DFT results

formula, symmetry, system, method, remark, result
Pb2NiF6, "P-3m1, no. 164", -, PBEsol+DMFT, -, largest lasting moment of a d shell in the paramagnet 1.924 μB; largest instantaneous moment of a d shell 1.944 μB
YbPdIn2, "Cmcm, no. 63", tin dissolved at low concentration, r²SCAN, it replaces In, heat of solution at saturation -0.02 eV; change of volume 0.2 Å³ per solute atom
MgHg2SSe2, P3m1, -, GGA-PBEsol, -, volume 21.3 Å³/atom
MgRu2O6, P321, -, r²SCAN, -, bulk modulus 219 GPa